Simulation summary

| compound | symmetry | case | functional | remark | result |
|---|---|---|---|---|---|
| WMoS$_3$Se | C2/m, monoclinic | 2D form, 1L | r²SCAN+rVV10 | doubtful | hole eff. mass (directional harmonic avg.) 0.490 m₀ |
| K$_3$PSe$_3$S | Cm, monoclinic | - | DFT (PBEsol) | doubtful | hole eff. mass (directional harmonic avg.) 1.987 m₀ |
| NaPS$_2$ | R3m, rhombohedral | - | DFT (PBEsol) | - | hole eff. mass (directional harmonic avg.) 0.658 m₀ |
| β-O | R$\bar{3}$m, rhombohedral | - | HSE06+D3(BJ) | - | hole eff. mass (directional harmonic avg.) 4.569 m₀; maximum local spin moment 0.830 Bohr magnetons |
| ordered Zr$_{0.75}$Ti$_{0.25}$O$_2$ | I$\bar{4}$2m, tetragonal | +0.8% (001) biaxial strain | HLE17 | - | hole eff. mass (directional harmonic avg.) 1.916 m₀ |
| Ba$_2$CPNI$_2$ | Cm, monoclinic | - | DFT (r2SCAN) | doubtful | hole eff. mass (directional harmonic avg.) 1.600 m₀ |
| WAlO4 | C2/m | - | GLLB-SC | doubtful | hole eff. mass (directional harmonic avg.) 7.509 m₀ |
| ordered Mg0.4Hg0.6Se0.2S0.2Te0.6 | No. 20 | - | DFT (PBEsol) | - | hole eff. mass (directional harmonic avg.) 0.228 m₀ |
| Na2CdSTe | P3m1 | - | DFT (r2SCAN) | - | hole eff. mass (directional harmonic avg.) 0.390 m₀ |
| YIn$_2$AlN$_4$ | P4/mmm, tetragonal | - | SCAN | - | hole eff. mass (directional harmonic avg.) 0.451 m₀ |
| ZnAl2O4 spinel | Fd-3m | +1.2% biaxial strain in the (111) plane | DFT (r2SCAN) | - | hole eff. mass (directional harmonic avg.) 0.945 m₀; E$_{strain}$ 3.682 meV atom⁻¹; mean in-plane normal stress in the tension-positive convention 5.383 GPa |
| ordered In$_{0.2}$Sc$_{0.8}$N | I4/m, tetragonal | -1.5% (001) biaxial strain | optB88-vdW | - | hole eff. mass (directional harmonic avg.) 0.459 m₀ |